Simulation summary

Crystal & Symmetry & Functional & Remark & Result \\
\hline
B1 calcium monotelluride & - & PBE+D3(BJ) & - & cell volume 249.2 Å³; number of formula units Z 4 \\
Sr$_{2}$CdO$_{3}$ & Imm2 & AM05 & - & conventional cell volume (Z = 2) 189.2 Å³ \\
Na$_{3}$Y$_{2}$LuS$_{6}$ & C2/m & DFT (PBEsol) & - & conventional cell volume 522.6 Å³; number of formula units Z 2 \\
Ta$_{2}$Nb$_{2}$Cr$_{6}$CoNi & P2/m & r2SCAN meta-GGA & doubtful: the cells may be in different spin or electronic states, so their differences needn't come from the stated change & cell volume (12 atoms) 160.4 Å³; volume per atom 13.37 Å³ \\
SnTiSSe$_{3}$ & Pm & BEEF-vdW & - & unit cell volume (Z = 1) 160.0 Å³; volume per atom 26.66 Å³ \\
ordered Mg$_{0.4}$Hg$_{0.2}$Zn$_{0.4}$Se & I$\bar{4}$m2 & DFT (PBEsol) & - & unit cell volume 501.4 Å³; number of atoms in the cell 20 \\
Ti$_{3}$HfAl$_{2}$C$_{2}$ & P3m1 & r2SCAN+D3(BJ)-ATM+SOC & - & conventional cell volume 115.2 Å³; number of formula units Z 1 \\
V4GeSn3 & P-43m & mBEEF & not the ground state & volume of the conventional unit cell 232.9 Å³; number of formula units Z 1 \\
CuMnTeSe & R3m & r2SCAN+rVV10 & - & unit cell volume (hexagonal axes) 294.7 Å³; number of atoms in the cell 12 \\
Rb$_{2}$K$_{2}$ZnBi$_{2}$ & R$\bar{3}$m & DFT (PBEsol) & - & unit-cell volume (hexagonal axes) 951.9 Å³; number of formula units Z 3 \\
Na$_{3}$Ba$_{2}$SrAsSb$_{2}$ & Amm2 & DFT (PBEsol) & - & cell volume V 571.5 Å³; number of atoms in the cell 18 \\
Ca$_{2}$TlGaN$_{2}$ & P4mm & DFT-LDA & - & cell volume V 98.70 Å³; number of atoms in the cell 6; volume per atom 16.45 Å³ \\
CuGa$_{2}$RhS$_{5}$ & Cm & r2SCAN+rVV10 & - & volume of the conventional unit cell 1027 Å³; number of formula units Z 6 \\
Ta$_{3}$In$_{3}$Al$_{2}$ & P$\bar{6}$2m & SevenNet-l3i5 (machine-learned potential) & - & volume of the unit cell 150.5 Å³; number of formula units Z 1; volume per atom 18.82 Å³ \\
hcp cobalt metal & P6$_{3}$/mmc & r2SCAN meta-GGA & - & volume of the unit cell (2 atoms) 21.22 Å³ \\
Cs$_{6}$LiPb$_{8}$ & R$\bar{3}$ & r2SCAN+rVV10 & - & unit cell volume (hexagonal axes, Z = 3) 2133 Å³; volume per atom 47.40 Å³ \\